Computed values

When Hf$_{2}$N [P4$_{2}$/mnm, #136] is calculated with r2SCAN, harmonic, at constant volume, the C$_{v}$ (r2SCAN, harmonic, T = 298 K) is 63.6 J/(mol K). We ran DFT-r2SCAN on Sr$_{2}$PdZn$_{7}$ [P$\bar{4}$m2, #115] and found that its energy above the hull (EAH) is 40 meV atom⁻¹, its E$_{coh}$ per atom is 2.11 eV atom⁻¹, its D(E$_{F}$) is 0.48 per eV per atom, its bare linear specific-heat coefficient γ$_{b}$ is 11.4 mJ/(mol K²) and its crystallographic density D$_{x}$ is 6.16 g cm⁻³. We ran PBEsol+DMFT on NbVN$_{2}$ [P$\bar{6}$, #174] and found that its electronic specific heat coefficient is 0.684 mJ/(mol K²). When Au$_{5}$Sn:Ni,Pb (6 Ni_Au per 20 Au sites, 2 Pb_Sn per 4 Sn sites) is calculated with DFT-r2SCAN (remark: it fails the test of stability), the volume change vs. the unreacted elements is -4.52 %, the heat of formation is 0.0654 eV/atom and the decomposition energy (compound minus competing phases) is 0.13 eV/atom. When Ba$_{4}$Mg$_{3}$ [R$\bar{3}$m, #166] is calculated with DFT-r2SCAN, the energy above the hull (EAH) is 73 meV atom⁻¹, the E$_{coh}$ per atom is 1.89 eV atom⁻¹, the D(E$_{F}$) is 1.11 per eV per atom, the bare linear specific-heat coefficient γ$_{b}$ is 18.34 mJ/(mol K²) and the crystallographic density D$_{x}$ is 3.10 g cm⁻³. We ran r2SCAN+rVV10 on BaZnAs [C2/m, #12] and found that its energy above the hull (EAH) is 107 meV atom⁻¹, its E$_{coh}$ per atom is 3.21 eV atom⁻¹, its D(E$_{F}$) is 0.06 per eV per atom, its bare linear specific-heat coefficient γ$_{b}$ is 0.42 mJ/(mol K²) and its crystallographic density D$_{x}$ is 5.32 g cm⁻³. When Er2SiO4S [Cmce] is calculated with DFT-r2SCAN, the entropy of lattice vibrations at 50 K is 12.0 J/(mol K), the entropy of lattice vibrations at 100 K is 44.8 J/(mol K), the entropy of lattice vibrations at 200 K is 112.0 J/(mol K), the entropy of lattice vibrations at 298 K is 166.4 J/(mol K), the entropy of lattice vibrations at 600 K is 283.2 J/(mol K) and the entropy of lattice vibrations at 1000 K is 379.2 J/(mol K). We ran a learned potential, quasi-harmonic to first order, at constant pressure, on a structure that the potential relaxed and DFT didn't on GaAl$_{2}$V$_{3}$O$_{12}$ [C2, #5] and found that its MLIP-predicted specific heat at constant pressure at 300 K is 310 J/(mol K). We ran DFT-r2SCAN on Ru$_{2}$NbSn [I4/mmm, #139] and found that its energy above the hull (EAH) is 44 meV atom⁻¹, its D(E$_{F}$) is 0.49 per eV per atom, its bare linear specific-heat coefficient γ$_{b}$ is 4.64 mJ/(mol K²), its crystallographic density D$_{x}$ is 10.66 g cm⁻³ and its heat of formation with spin-orbit effects included is -0.289 eV atom⁻¹. We ran DFT-r2SCAN on CaCuP [P6$_{3}$/mmc, #194] and found that its mean atomic volume V$_{at}$ (T = 300 K) is 18.58 Å3/atom, its density at 300 K is 4.01 g cm⁻³, its static bulk modulus B$_{0}$ is 77 GPa, its B(0 K) is 75 GPa, its B(300 K) is 73 GPa and its Cp at 300 K is 70.2 J/(mol K). When monoclinic Li$_{2}$TiO$_{3}$ is calculated with PBEsol, harmonic, the ratio of upper to lower edge frequency of the lowest phonon band gap (PBEsol, 1 if no gap) is 1, the E$_{ZPE}$ from PBEsol phonons is 70.7 meV atom⁻¹, the harmonic lattice entropy at 298 K from PBEsol phonons is 94.8 J/(mol K) and the PBEsol harmonic phonon heat capacity per unit volume at 298 K is 3.56 MJ/(m³·K). As measured, it has a standard entropy of 91.8 J/(mol K) (298.15 K). We ran DFT-r2SCAN on MgGaAl$_{14}$ [Amm2, #38] and found that its energy above the hull (EAH) is 70 meV atom⁻¹, its E$_{coh}$ per atom is 3.38 eV atom⁻¹, its D(E$_{F}$) is 0.37 per eV per atom, its bare linear specific-heat coefficient γ$_{b}$ is 14.1 mJ/(mol K²) and its crystallographic density D$_{x}$ is 2.99 g cm⁻³. When RbCuO [I4/mmm, #139] is calculated with DFT-r2SCAN, the C$_{V}$ at 50 K is 27.9 J/(mol K), the C$_{V}$ at 100 K is 45.3 J/(mol K), the C$_{V}$ at 200 K is 58.8 J/(mol K), the C$_{V}$ at 298 K is 65.4 J/(mol K), the C$_{V}$ at 600 K is 72.0 J/(mol K) and the C$_{V}$ at 1000 K is 73.8 J/(mol K). When Ti2ZnAl [P4/mmm] is calculated with DFT-r2SCAN, the energy above the hull (EAH) is 1 meV atom⁻¹, the E$_{coh}$ per atom is 3.96 eV atom⁻¹, the D(E$_{F}$) is 0.45 per eV per atom, the bare linear specific-heat coefficient γ$_{b}$ is 4.24 mJ/(mol K²) and the crystallographic density D$_{x}$ is 4.94 g cm⁻³. When NbP$_{2}$ [C2/m, #12] is calculated with PBEsol+DMFT, the electronic specific heat coefficient is 0.300 mJ/(mol K²). When ScPt$_{2}$Zn [P4/mmm, #123] is calculated with DFT-r2SCAN, the energy above the hull (EAH) is 14 meV atom⁻¹, the E$_{coh}$ per atom is 5.25 eV atom⁻¹, the D(E$_{F}$) is 0.25 per eV per atom, the bare linear specific-heat coefficient γ$_{b}$ is 2.40 mJ/(mol K²), the crystallographic density D$_{x}$ is 13.08 g cm⁻³ and the heat of formation with spin-orbit effects included is -1.003 eV atom⁻¹. We ran DFT-r2SCAN on WSi [P4/nmm, #129] and found that its entropy (298.15 K) is 48.92 J/(mol K). We ran PBEsol+DMFT on TiPt$_{2}$S$_{3}$Se$_{3}$ [P3m1, #156] (-3% biaxial strain in the (0001) plane) and found that its electronic specific heat coefficient is 1.197 mJ/(mol K²). When Sc5TaC4 [C2/m] is calculated with DFT-r2SCAN, the energy above the hull (EAH) is 0.0 meV atom⁻¹, the E$_{coh}$ per atom is 6.53 eV atom⁻¹, the D(E$_{F}$) is 0.31 per eV per atom, the bare linear specific-heat coefficient γ$_{b}$ is 7.4 mJ/(mol K²), the crystallographic density D$_{x}$ is 5.07 g cm⁻³ and the heat of formation with spin-orbit effects included is -0.678 eV atom⁻¹. We ran DFT-r2SCAN on Ti$_{3}$As$_{2}$ [Pnma, #62] and found that its energy above the hull (EAH) is 0.0 meV atom⁻¹, its E$_{coh}$ per atom is 4.98 eV atom⁻¹, its D(E$_{F}$) is 0.48 per eV per atom, its bare linear specific-heat coefficient γ$_{b}$ is 5.70 mJ/(mol K²) and its crystallographic density D$_{x}$ is 5.89 g cm⁻³. When YZnGa [P6$_{3}$/mmc, #194] is calculated with DFT-r2SCAN, the energy above the hull (EAH) is 24 meV atom⁻¹, the E$_{coh}$ per atom is 3.46 eV atom⁻¹, the D(E$_{F}$) is 0.39 per eV per atom, the bare linear specific-heat coefficient γ$_{b}$ is 2.73 mJ/(mol K²) and the crystallographic density D$_{x}$ is 6.18 g cm⁻³. We ran DFT-r2SCAN on CaZrCo$_{4}$P$_{4}$ [P4/mmm, #123] and found that its energy above the hull (EAH) is 26 meV atom⁻¹, its E$_{coh}$ per atom is 4.91 eV atom⁻¹, its D(E$_{F}$) is 0.31 per eV per atom, its bare linear specific-heat coefficient γ$_{b}$ is 7.2 mJ/(mol K²) and its crystallographic density D$_{x}$ is 6.14 g cm⁻³. When MoSn$_{2}$ [I4/mcm, #140] is calculated with PBEsol+DMFT, the electronic specific heat coefficient is 4.371 mJ/(mol K²). We ran DFT-r2SCAN on MnNi$_{2}$Pt$_{6}$ [C2/m, #12] and found that its energy above the hull (EAH) is 45 meV atom⁻¹, its E$_{coh}$ per atom is 5.43 eV atom⁻¹, its D(E$_{F}$) is 0.66 per eV per atom, its bare linear specific-heat coefficient γ$_{b}$ is 14.04 mJ/(mol K²), its crystallographic density D$_{x}$ is 17.36 g cm⁻³ and its heat of formation with spin-orbit effects included is -0.241 eV atom⁻¹.